Task: estimate the DFT (PBEsol) result for Fe₅Co₂Pt [I4̄m2] (remark: doubtful: the cells may differ in a second way, such as a distortion that only some of them made, so their differences needn't come from the stated change).
Answer: conventional cell volume 186.3 Å³, number of atoms in the cell 16 and volume per atom 11.65 Å³

Q: What does HSE06 hybrid DFT give for CsY₃Cu₂Te₆ [C2/m]?
A: The cell volume is 798.2 Å³ and the number of formula units Z is 2.

Task: estimate the r2SCAN meta-GGA result for MnRhPd [P4/nmm].
Answer: volume of the conventional unit cell 85.38 Å³, number of formula units Z 2 and volume per atom 14.23 Å³

Task: estimate the DFT-LDA result for NiAs-type nickel(II) telluride.
Answer: volume of the conventional unit cell (Z = 2) 69.31 Å³

Task: estimate the HSE06 hybrid DFT result for LaYPdCu [Amm2].
Answer: unit-cell volume 192.6 Å³, number of atoms in the cell 8 and volume per atom 24.08 Å³

Q: What does PET-OMAD-S (machine-learned potential) give for PdZn₃ [I4/mmm]?
A: The unit cell volume (Z = 2) is 108.9 Å³.

Q: What does r2SCAN meta-GGA give for Pd3Pb2As [Cmc21]?
A: The conventional cell volume (24 atoms) is 483.6 Å³ and the volume per atom is 20.15 Å³.

Q: What does DFT (PBEsol) give for TiNb₄Te₈ [P6₃/mmc]?
A: The unit cell volume is 637.8 Å³ and the number of formula units Z is 2.

Task: estimate the HSE06 hybrid DFT result for ordered InAs₀.₈₇₅P₀.₁₂₅ [F4̄3m].
Answer: cell volume 1800 Å³ and number of atoms in the cell 64

Q: What does OFR2 give for TaNbRh₂Pt₂Zn₂ [C222]?
A: The cell volume V is 235.1 Å³, the number of formula units Z is 2 and the volume per atom is 14.70 Å³.

Task: estimate the PET-MAD-S 1.6 (machine-learned potential) result for zinc polonide [P6₃mc].
Answer: unit cell volume 126.7 Å³ and number of atoms in the cell 4

Q: What does r2SCAN meta-GGA give for MoPt₆Zn [P4/mmm]?
A: The volume of the unit cell (8 atoms) is 120.1 Å³ and the volume per atom is 15.01 Å³.

Task: estimate the r2SCAN meta-GGA result for AlGaP₂Se₈ [C2].
Answer: cell volume 638.2 Å³ and number of formula units Z 2

Q: What does r2SCAN meta-GGA give for rock-salt scandium mononitride [Fm3̄m]?
A: The unit cell volume (Z = 4) is 91.01 Å³.

Q: What does r2SCAN meta-GGA give for NaTi₂V₃O₁₂ [R3̄c]?
A: The unit cell volume (hexagonal axes) is 1576 Å³ and the number of formula units Z is 6.

Task: estimate the DFT (PBEsol) result for CsSc(SeO₃)₂ [Pnma].
Answer: unit cell volume 690.0 Å³, number of atoms in the cell 40 and volume per atom 17.25 Å³

Task: estimate the PBE+D3(BJ) result for NbS₂Cl₂ [C2/m].
Answer: unit-cell volume (20 atoms) 420.9 Å³

Q: What does r2SCAN+rVV10 give for LiTh₂Te₃ [R3̄m]?
A: The volume of the conventional unit cell (hexagonal axes, 18 atoms) is 544.1 Å³ and the volume per atom is 30.23 Å³.

Task: estimate the r2SCAN meta-GGA result for Mg4RhAu3 [P4/mmm].
Answer: cell volume V (Z = 1) 134.0 Å³ and volume per atom 16.75 Å³

Task: estimate the GFN1-xTB (tight binding) result for cobalt monosilicide [Fm3̄m].
Answer: conventional cell volume (Z = 4) 104.3 Å³ and volume per atom 13.04 Å³

Task: estimate the r2SCAN meta-GGA result for WNi₄Be [C2/m].
Answer: volume of the conventional unit cell (Z = 2) 131.6 Å³ and volume per atom 10.97 Å³

Q: What does SG4 give for PdPt₅ [C2/m]?
A: The unit cell volume (Z = 2) is 178.4 Å³.

Task: estimate the PET-MAD-S 1.6+D3(BJ) (machine-learned potential) result for monoclinic ZrO2 [P21/c].
Answer: unit cell volume (12 atoms) 140.3 Å³ and volume per atom 11.69 Å³

Q: What does r2SCAN meta-GGA give for ZnBe₃Te₄ [P4̄m2]?
A: The conventional cell volume (8 atoms) is 192.6 Å³ and the volume per atom is 24.07 Å³.